First-principles data

amorphous B28Co72 by r2SCAN (remark: a learned potential made the glass) => density 8.16 g cm⁻³
Sc5C [R-3m, rhombohedral] by r2SCAN => density 3.02 g cm⁻³, energy above the lowest-energy combination of other phases 38 meV per atom, energy of cohesion 4.88 eV/atom, DOS at the Fermi level 0.72 per eV per atom